Sr2NiMoO6 (I4/m) was studied in r2SCAN+U, where its E_hull equals 0.0 meV/atom and its volumetric mass density equals 5.80 g/cm^3.
SrRh2O4 (I41) was studied in DFT-r2SCAN, where its E_hull equals 152 meV/atom, its cohesive energy equals 4.88 eV per atom and its volumetric mass density equals 6.47 g/cm^3.
Ba2Zn(P3O9)2(O2)5 (C2/c, monoclinic) was studied in DFT-r2SCAN, where its E_hull equals 89 meV/atom, its cohesive energy equals 4.64 eV per atom and its volumetric mass density equals 2.46 g/cm^3.
Within DFT-r2SCAN, CsH5I2O6F4 (P2_1/c, monoclinic) is found to have an E_hull of 0.0 meV/atom, a cohesive energy of 3.20 eV per atom, a volumetric mass density of 3.78 g/cm^3 and a ΔHf (incl. SOC) of -1.228 eV per atom.